DFT results

MnMoCl6 in R-3, #148 | r2SCAN+U | cell volume V (hexagonal axes) 558.5 Å³ | number of formula units Z 3 | volume per atom 23.27 Å³
Co2NiAs in Cmcm, #63 | r2SCAN meta-GGA | unit cell volume 192.5 Å³ | number of atoms in the cell 16 | volume per atom 12.03 Å³
Ag2As2S3TeSe2 in Cm, #8 | DFT (PBE) | unit cell volume 570.6 Å³ | number of formula units Z 2
cubic perovskite potassium niobium oxide | rev-vdW-DF2 | cell volume V 64.30 Å³ | number of atoms in the cell 5
KCd3InTe5 in P2_13, #198 | HSE06 hybrid DFT | unit-cell volume 1696 Å³ | number of formula units Z 4 | volume per atom 42.39 Å³
PdAsSe in P213 | PET-OMAD-S (machine-learned potential) | unit-cell volume (12 atoms) 225.1 Å³
HfMoP in P-62m | r2SCAN meta-GGA | cell volume 140.5 Å³ | number of formula units Z 3
LaMnSnH in P4/nmm, #129 | r2SCAN+rVV10 | conventional cell volume (Z = 2) 157.4 Å³
AcCuTeO6 in P312 | SevenNet-l3i5+D3(BJ) (machine-learned potential) | cell volume (9 atoms) 121.5 Å³
Rb2NaGdF6 in Fm-3m, #225 | DFT (PBE) | unit cell volume 750.4 Å³ | number of formula units Z 4
LiSr2AgP2 in Pmma, #51 | r2SCAN meta-GGA | unit cell volume (Z = 2) 273.4 Å³
La2SiBr2 in P-3m1, #164 | rev-vdW-DF2 | volume of the conventional unit cell 164.7 Å³ | number of atoms in the cell 5
Sc2InN3 in P-3m1 | PET-MAD-S 1.6 (machine-learned potential) | unit cell volume (6 atoms) 70.17 Å³
Ti2Mn3Si in P6_3/mmc, #194 | r2SCAN meta-GGA | volume of the unit cell (Z = 2) 162.0 Å³ | volume per atom 13.50 Å³
Ag3F2 in C2/m, #12 | HSE06 hybrid DFT | volume of the conventional unit cell (20 atoms) 345.2 Å³
Mo4VN4 in I4/m, #87 | SOGGA11 | unit-cell volume (Z = 2) 184.2 Å³
Ba2AlGa3O8 in P3 | SevenNet-0+D3(BJ) (machine-learned potential) | cell volume 223.0 Å³ | number of formula units Z 1
Cu in Fm-3m | r2SCAN meta-GGA | volume of the unit cell (4 atoms) 45.98 Å³
NbCu2 in P6/mmm, #191 | r2SCAN-L | cell volume (Z = 1) 41.24 Å³
MnFe4Pd4Ni in P4mm, #99 | DFT (PBEsol) | unit cell volume (10 atoms) 128.8 Å³
Fe5Mn6Ge in Immm, #71 | PET-OMat-S (machine-learned potential) | conventional cell volume 275.0 Å³ | number of atoms in the cell 24
Hg4CdSeTe4 in R3m, #160 | Stillinger-Weber (force field) | volume of the unit cell (hexagonal axes) 977.7 Å³ | number of atoms in the cell 30
Pt4AlTlP3I3 in P3m1 | DFT (PBEsol) | unit-cell volume (Z = 1) 257.1 Å³ | volume per atom 21.42 Å³
BAl2P2As in P3m1, #156 | HSE06 hybrid DFT | unit cell volume (Z = 2) 218.3 Å³
Bi4Se3S2Te in Cm, #8 | PBE+D3 | volume of the conventional unit cell 582.2 Å³ | number of formula units Z 2 | volume per atom 29.11 Å³
NaAuTe2 in Cmcm, #63 | r2SCAN+rVV10 | unit cell volume 532.8 Å³ | number of atoms in the cell 16
TiSnPtTe6 in Cm, #8 | r2SCAN+rVV10 | cell volume (18 atoms) 527.2 Å³
Cs2K2Sr2Ti3Ta2O14F2 in Fmm2, #42 | r2SCAN+rVV10 | cell volume V 1476 Å³ | number of atoms in the cell 108 | volume per atom 13.67 Å³
Mn2CoH7 in C2, #5 | r2SCAN meta-GGA | cell volume V 157.4 Å³ | number of formula units Z 2
Sn3C2Ge in P6_3mc, #186 | PET-OMat-S (machine-learned potential) | cell volume V 243.8 Å³ | number of atoms in the cell 12 | volume per atom 20.32 Å³
YInSe2 in R3m, #160 | HSE06 hybrid DFT | unit cell volume (hexagonal axes, Z = 3) 346.8 Å³
Sn2GeSi5 in Cmm2, #35 | DFT (PBE) | unit cell volume 391.1 Å³ | number of formula units Z 2